| Formula | Space group | System | Theory | Remark | Result |
|---|---|---|---|---|---|
| InGa2P2As | I-4m2 | +1.2% biaxial strain in the (001) plane | r²SCAN | - | lattice constant a 4.052 Å; lattice constant c 16.89 Å; density 4.683 g/cm³; mean distance to the nearest neighbour 2.436 Å; shortest distance from As to its first shell of neighbours 2.463 Å; longest distance from As to its first shell of neighbours 2.463 Å |
| Bi1 Cu1 Rb5 Sb1 | R3m | - | PET-OMat-S+D3(BJ) (machine-learned potential) | - | shear modulus (Hill average) 5.72 GPa; Young's modulus (Hill average) 15.19 GPa; highest zone-centre vibration of the computed cell 217.6 cm⁻¹; energy of mixing from Rb5CuSb2 and Rb5CuBi2 in the R-3m structure 0.761 meV/atom; Poisson's ratio (Hill average) 0.327; longitudinal speed of sound in a polycrystal 2.276 km/s |
| As2 Ba2 Ti1 | Ibam | - | r2SCAN+rVV10 | - | field gradient Vzz (Ba) -4.54 ×10²¹ V/m²; field gradient's asymmetry (Ba) 0.13; quadrupole coupling size (Ba) 25.9 MHz; highest NQR line (Ba) 13.0 MHz; field gradient Vzz (Ti) -3.53 ×10²¹ V/m²; field gradient's asymmetry (Ti) 0.35 |
| Cd1 Mg1 S4 Zn2 | R3m | -1.5% isotropic strain within the (0001) plane | r²SCAN | - | lattice constant a 3.878 Å; lattice constant c 39.29 Å; density 3.852 g/cm³; mean distance to the nearest neighbour 2.364 Å; shortest distance from Zn to its first shell of neighbours 2.317 Å; longest distance from Zn to its first shell of neighbours 2.365 Å |
| Cs2CuAuBr2Cl4 | I4/mmm | - | HSE | - | calculated band gap 0.87 eV |
| CaLaMn2O6 | P21/m | - | r2SCAN+U | - | magnetisation 0.72 T; spin polarisation at Fermi level 100 % |
| Ga2 Pd1 Ru1 | Fm-3m | - | r²SCAN | - | unscreened plasma energy of free electrons 5.32 eV; lowest plasmon 19.31 eV; sunlight absorbed by an opaque piece 45 %; daylight through a 10 nm film 26 %; mean interband ε2 from 800 to 2500 nm 24 |
| F7 Sm1 Zr1 | P2_1 | - | r²SCAN | signs depend on the cell's orientation | second-harmonic coefficient (d14) -0.06 pm/V; second-harmonic coefficient (d22) 0.03 pm/V; second-harmonic coefficient (d23) -0.02 pm/V; second-harmonic coefficient (d16) -0.01 pm/V |
| Au2 Bi1 Sn1 | Cm | - | r²SCAN | doubtful | density of states within about 0.4 eV of the Fermi level 0.370 states/eV per atom |
| Ba5 Sb4(201) surface | Cmce | terminated by half a plane of Ba, with Ba and 2 Sb beneath, from the bulk band edges | r2SCAN+rVV10 | - | surface ionization energy 3.08 eV |
| La1 Sn1 Zn1 | P6_3/mmc | - | r²SCAN | - | nearest neighbours (Zn–Sn) 2.73 Å; nearest neighbours (La–Zn) 3.11 Å; nearest neighbours (La–Sn) 3.34 Å |
| Ag2 Al1 Ga1 Te4 | I-4 | single Al ↔ Ga site swap, charge: 0 | r2SCAN+rVV10 | - | energy to exchange two nearby atoms -0.01 eV |